Calculated properties

Calculations on Na<sub>2</sub>ZnSnO<sub>4</sub> (P2/m) with r2SCAN+rVV10 yield a conventional cell volume of 90.24 Å³ and a number of formula units Z of 1.
Calculations on SiSn (P63mc) with vdW-DF-cx yield a unit-cell volume (4 atoms) of 109.4 Å³ and a volume per atom of 27.34 Å³.
Calculations on Zr<sub>2</sub>Nb<sub>2</sub>Zn (R-3m) with r²SCAN yield a cell volume (hexagonal axes) of 291.0 Å³ and a number of atoms in the cell of 15.
Calculations on URh2Ge2 (P4/nmm, tetragonal) with r²SCAN yield a volume of the conventional unit cell (Z = 2) of 177.9 Å³ and a volume per atom of 17.79 Å³.
With r²SCAN, we obtain for Ni2Cu3Ga (Cmcm) a unit cell volume (Z = 4) of 274.1 Å³.
Calculations on TiBeSi (P6<sub>3</sub>/mmc) with r²SCAN yield a unit cell volume (Z = 4) of 151.3 Å³.
With r2SCAN+rVV10, we obtain for ZnInAsSe (Pmn2<sub>1</sub>) a volume of the unit cell (8 atoms) of 202.6 Å³ and a volume per atom of 25.33 Å³.
With r²SCAN, we obtain for Mn<sub>3</sub>Ni<sub>9</sub>Ga<sub>4</sub> (P4/mmm) a cell volume V (16 atoms) of 188.2 Å³.